Computed values

crystal & symmetry & case & functional & remark & result \\
\hline
In$_{2}$Au$_{2}$Ca & I4/mmm, tetragonal & - & PET-OMat-S (machine-learned potential) & - & elastic constant C11 50.14 GPa; elastic constant C12 68.77 GPa; elastic constant C13 54.29 GPa; elastic constant C33 88.84 GPa; elastic constant C44 11.40 GPa \\
ScHgNaCl$_{6}$ & P-31c, trigonal & - & r2SCAN+rVV10 & - & energy above hull 20 meV/atom; cohesive energy 3.41 eV/atom; density 3.54 g/cm³; formation energy with spin-orbit coupling -1.853 eV/atom \\
ZnGePSb & Cm, monoclinic & - & PBEsol & - & volume 23.7 Å³ per atom \\
amorphous Zr58La30Si12 oxide & - & - & r2SCAN+rVV10 & a learned potential made the glass; this method failed its lab check; its conductivities tend to be low & Allen-Feldman thermal conductivity (100 K) 0.417 W/(m K); Allen-Feldman thermal conductivity (150 K) 0.577 W/(m K); Allen-Feldman thermal conductivity (200 K) 0.690 W/(m K); Allen-Feldman thermal conductivity (250 K) 0.768 W/(m K); Allen-Feldman thermal conductivity (400 K) 0.888 W/(m K); Allen-Feldman thermal conductivity (500 K) 0.924 W/(m K) \\
Na2In2Se3S & C2 & - & r2SCAN+rVV10 & has imaginary modes; without LO-TO splitting & highest zone-center phonon 319 cm⁻¹ \\
ThPm$_{3}$Rb$_{3}$Se$_{8}$ & R-3m, rhombohedral & - & r2SCAN+rVV10 & - & electron mass (in the ab plane) 0.61 m_e; electron mass (along c) 0.88 m_e \\
amorphous La$_{40}$O$_{60}$ & - & Hf replacing La (Hf$_{\mathrm{La}}$), mean value for the sites sampled & r²SCAN & the same calculation in HSE06 failed its lab check; a learned potential made the glass & transition level above valence band (+1/0) 3.25 eV; transition level above valence band (0/-1) 3.37 eV; transition level above valence band (+1/-1) 3.31 eV \\
Mg$_{3}$TeSe$_{2}$ & Immm, orthorhombic & - & r2SCAN+rVV10 & - & formation energy -1.28 eV per atom \\
AlTiLa$_{3}$S$_{7}$ & P6$_{3}$, hexagonal & Si replacing Al (Si$_{\mathrm{Al}}$), 1 out of 4 & HSE06 & - & net spin moment of the cell 7 μB; largest spin moment on one atom 1.506 μB \\
MnMgBaTe$_{3}$ & Cmcm, orthorhombic & - & r2SCAN+rVV10 & - & electron density of states mass 0.58 m_e; effective density of conduction states at 300 K 1.1e+19 per cm³; distance to the next conduction band of its spin 0.28 eV; hole mass 1.3 m_e; hole density of states mass 1.5 m_e; effective density of valence states at 300 K 4.8e+19 per cm³ \\
Ti$_{2}$ZrHfSe$_{8}$ & - & 2D form, in-plane uniaxial ε = +0.5%, ⊥ shortest lattice translation & r²SCAN & - & computed smallest direct gap 0.267 eV \\
Ta$_{3}$SBr$_{7}$ & Cm, monoclinic & - & HSE06 + SOC & - & undoped Seebeck coefficient (best conducting, 900 K) -698 μV/K; undoped Seebeck coefficient (second, 900 K) -401 μV/K; undoped Seebeck coefficient (third, 900 K) -90 μV/K \\